Simulation summary

We ran r2SCAN on Fe2P-type Mn2P (space group P-62m) and found that its interband ε2 (3 eV) is 13 and its interband ε2 (5 eV) is 8.3. When tetragonal Sc5Mg2RuIr2 (space group P4/mbm, tetragonal) is calculated with r2SCAN, the interband ε2 (3 eV) is 13 and the interband ε2 (5 eV) is 9.1. We ran r2SCAN on orthorhombic Y4Rh3Zn (space group Pmmm, orthorhombic) and found that its interband ε2 (0.5 eV) is 65, its interband ε2 (0.75 eV) is 44, its interband ε2 (1 eV) is 35, its interband ε2 (1.25 eV) is 26, its interband ε2 (1.5 eV) is 19 and its interband ε2 (2 eV) is 10. We ran r2SCAN on rhombohedral LaRh12B6 (space group R-3m, rhombohedral) and found that its interband ε2 (3 eV) is 16 and its interband ε2 (5 eV) is 8.8. When rhombohedral AuBi2Se (space group R-3m, rhombohedral) is calculated with r2SCAN+rVV10, the interband ε2 (3 eV) is 8.9 and the interband ε2 (5 eV) is 3.4. When rhombohedral Y2Rh3Ir (space group R-3m, rhombohedral) is calculated with r2SCAN, the interband ε2 (3 eV) is 15 and the interband ε2 (5 eV) is 7.3. When Mn2TaAl (space group Fm-3m) is calculated with r2SCAN, the interband ε2 (3 eV) is 17 and the interband ε2 (5 eV) is 11. We ran r2SCAN on monoclinic Pd8GeTe2 (space group C2/m, monoclinic) and found that its interband ε2 (0.5 eV) is 80, its interband ε2 (0.75 eV) is 43, its interband ε2 (1 eV) is 31, its interband ε2 (1.25 eV) is 24, its interband ε2 (1.5 eV) is 22 and its interband ε2 (2 eV) is 18.